GeNCl [Pca21]; rev-vdW-DF2; volume of the conventional unit cell (12 atoms) 238.7 Å³
Tl2C2O5 [C2/c]; r2SCAN+rVV10; volume of the conventional unit cell 535.7 Å³; number of atoms in the cell 36
PtSeO4 [Cmcm, orthorhombic]; HISS; volume of the conventional unit cell (Z = 4) 278.9 Å³
rock-salt TiC [Fm-3m, cubic]; PBE; volume of the conventional unit cell 81.39 Å³; number of formula units Z 4
SnNa2I2Cl2 [Cmmm, orthorhombic]; PET-OMat-S (machine-learned potential); volume of the conventional unit cell 468.7 Å³; number of atoms in the cell 14
HgIn2Te3Se [Cm]; r2SCAN+D3(BJ); volume of the conventional unit cell (Z = 2) 473.3 Å³
In3P2As [Imm2, orthorhombic]; PBE; volume of the conventional unit cell 332.2 Å³; number of atoms in the cell 12
C12H10O2 [P21/c, monoclinic]; HSE06+D3; volume of the conventional unit cell 484.6 Å³; number of atoms in the cell 48; volume per atom 10.10 Å³
Pb2TeS [P4/mmm, tetragonal]; PBEsol; volume of the conventional unit cell 119.7 Å³; number of formula units Z 1; volume per atom 29.93 Å³
Pt2Ca2Na [Immm, orthorhombic]; r2SCAN; volume of the conventional unit cell 227.7 Å³; number of atoms in the cell 10
In4ZnP4S [R3m, rhombohedral]; PBEsol; volume of the conventional unit cell (hexagonal axes, Z = 3) 729.5 Å³; volume per atom 24.32 Å³
Sn2In3Co2Zr4 [Pbam, orthorhombic]; r2SCAN; volume of the conventional unit cell (22 atoms) 445.9 Å³